When In4N3Sb in Pmm2 is calculated with PBEsol, the calculated energy band gap is 0.00 eV.

When the hexagonal Ru (0001)/trirutile MgSb₂O₆ (101) interface is calculated with r2SCAN+rVV10 (remark: this method failed a lab check: work of separation), the interfacial work of separation is 1.50 J m-2.

When tetragonal Ba₈Sb₅H in I4̄, no. 82 is calculated with r2SCAN+rVV10, the ΔE_hull is 46 meV/atom, the atomisation energy per atom is 3.65 eV atom⁻¹, the theoretical density is 5.07 g/cm³ and the energy of formation including the spin-orbit interaction is -1.211 eV atom⁻¹.

We ran r2SCAN on tetragonal silver(II) sulfate in I4̄, no. 82 and found that its Pugh ratio (K/G) is 1.36, its longitudinal wave speed cL is 3.75 km/s, its transverse sound velocity is 2.28 km/s, its average sound velocity is 2.52 km/s, its Debye temperature TD is 315 K and its amorphous limit of the lattice thermal conductivity is 0.82 W/m-K.